First-principles data

With DFT (r2SCAN), we obtain for Zr5Tl2C3 (R-3m) a unit cell volume (hexagonal axes) of 523.5 Å³ and a number of atoms in the cell of 30.
With PET-OMat-S (machine-learned potential), we obtain for HfCo4Ge6 (I-42m) a unit cell volume of 330.4 Å³ and a number of atoms in the cell of 22.
With DFT (PBEsol), we obtain for CaMg3Ge8 (R-3m) a unit cell volume (hexagonal axes, Z = 3) of 769.4 Å³.
Calculations on Zr2TaSe4Te2 (C2/m) with HSE06+D3(BJ) yield a unit cell volume (18 atoms) of 431.9 Å³ and a volume per atom of 24.00 Å³.
Calculations on VCrFe2 (Cmm2) with DFT (r2SCAN) yield a unit cell volume (Z = 2) of 94.24 Å³.
With BEEF-vdW, we obtain for Ba3Zn (P4/mmm) a unit cell volume (Z = 1) of 194.4 Å³.
With DFT (PBEsol), we obtain for ScGa2 (Fd-3m) a unit cell volume of 406.0 Å³ and a number of formula units Z of 8.
Calculations on La2ZnSnO6 (P4/mmm) with DFT (PBEsol) yield a unit cell volume of 128.5 Å³ and a number of atoms in the cell of 10.